Formula; Symmetry; Method; Remark; Result
RbSmTe2; R-3m; r2SCAN+rVV10; -; "volume of the unit cell (hexagonal axes) 458.3 Å³; number of atoms in the cell 12; volume per atom 38.19 Å³"
scandium aluminum gallium nitride Sc₄AlGaN₆; C2/m, monoclinic; PBE; -; unit cell volume (Z = 2) 259.4 Å³
B20 ruthenium monosilicide; -; PBE; -; "unit cell volume 106.1 Å³; number of atoms in the cell 8"
intermetallic TiAg₆Al₆; Immm, orthorhombic; PBEsol; -; conventional cell volume (26 atoms) 438.5 Å³
LaNi7Pt24; Pm-3m; r2SCAN; -; "cell volume V 479.0 Å³; number of formula units Z 1"
TiSiC₂; P3m1, trigonal; PET-MAD-S 1.6 (machine-learned potential); -; "unit cell volume (Z = 1) 46.84 Å³; volume per atom 11.71 Å³"
cesium niobium fluoride CsNbF₃; Pm3̄m, cubic; r2SCAN+D3(BJ); -; volume of the unit cell (5 atoms) 82.88 Å³
intermetallic Mn₃Pd₃Au₂; Cmmm, orthorhombic; r2SCAN; -; "volume of the conventional unit cell (Z = 2) 248.0 Å³; volume per atom 15.50 Å³"
AlBP₂; R3m, rhombohedral; WC; -; "volume of the unit cell (hexagonal axes) 190.4 Å³; number of formula units Z 3"
CuLa₃ON₂; P4/mmm, tetragonal; r2SCAN; -; "cell volume V 120.9 Å³; number of formula units Z 1; volume per atom 17.27 Å³"
intermetallic LaPdGa₆; P4/mmm, tetragonal; r2SCAN; -; "unit-cell volume 151.9 Å³; number of formula units Z 1"
AsAl₂CNO; R3̄m, rhombohedral; PBEsol; -; "volume of the conventional unit cell (hexagonal axes, 36 atoms) 409.1 Å³; volume per atom 11.37 Å³"
SnGe₃S₈; I4̄2m, tetragonal; PET-OMat-S+D3(BJ) (machine-learned potential); -; conventional cell volume (24 atoms) 542.9 Å³
magnesium zinc oxide MgZnO₂; Pmmn, orthorhombic; r2SCAN; -; unit cell volume (8 atoms) 76.01 Å³
Sc4S; R-3m; MACE-MPA-0 (machine-learned potential); -; "volume of the unit cell (hexagonal axes) 338.6 Å³; number of formula units Z 3"
scandium indium sulfide Sc₂InS; R3̄m, rhombohedral; HSE06; -; "conventional cell volume (hexagonal axes) 249.2 Å³; number of atoms in the cell 12"
GeSi₂; P3m1, trigonal; PBEsol; -; "volume of the unit cell 125.0 Å³; number of atoms in the cell 6"
wurtzite CuCl; P63mc; PBE; -; cell volume V (4 atoms) 80.55 Å³
Al₆TeO₁₂; R3̄, rhombohedral; PET-OMat-S+D3(BJ) (machine-learned potential); -; "unit-cell volume (hexagonal axes) 523.6 Å³; number of formula units Z 3; volume per atom 9.186 Å³"
calcium magnesium lithium phosphide Ca₃Mg₂Li₂P₄; P3̄m1, trigonal; PBEsol; -; "cell volume 218.0 Å³; number of atoms in the cell 11; volume per atom 19.82 Å³"
CdHg3STe3; R3m; Stillinger-Weber (force field); -; "volume of the unit cell (hexagonal axes) 753.2 Å³; number of formula units Z 3; volume per atom 31.38 Å³"
C₅H₉NSe₃S; P1, triclinic; PBEsol+D3(BJ); -; cell volume (19 atoms) 220.2 Å³
polar orthorhombic zirconium(IV) oxide; -; SevenNet-0 (machine-learned potential); -; cell volume (Z = 4) 141.4 Å³
Ga2As2HBr; R3m; HSE06+D3; -; "unit cell volume (hexagonal axes) 392.8 Å³; number of atoms in the cell 18; volume per atom 21.82 Å³"
MgSbSe₃; R3̄, rhombohedral; LDA; -; "unit cell volume (hexagonal axes) 749.6 Å³; number of formula units Z 6; volume per atom 24.99 Å³"
yttrium scandium gallium nitride Y₂Sc₂GaN₅; I4/mmm, tetragonal; PBE; -; cell volume (20 atoms) 254.3 Å³
samarium nickel ruthenium germanide SmNiRuGe₂; I4̄m2, tetragonal; PBEsol; -; cell volume (Z = 2) 170.2 Å³
aluminium (Al); Pm3̄n, cubic; HSE06; -; "unit cell volume 134.0 Å³; number of atoms in the cell 8; volume per atom 16.75 Å³"
CuPdPO; P4/nmm, tetragonal; r2SCAN+SOC; -; unit cell volume (Z = 2) 123.5 Å³
BiSbSTe₂; Pm, monoclinic; CHGNet 0.3.0 (machine-learned potential); doubtful: it relaxed to a cell whose proportions differ from the given one's by over 8%; "volume of the conventional unit cell 360.8 Å³; number of atoms in the cell 10; volume per atom 36.08 Å³"
AlCdSbSe; R3m, rhombohedral; PET-OMat-S (machine-learned potential); -; unit cell volume (hexagonal axes, Z = 3) 359.1 Å³
perovskite IrSrO₃; Pnma, orthorhombic; PET-OMat-S (machine-learned potential); -; "volume of the conventional unit cell 253.4 Å³; number of atoms in the cell 20"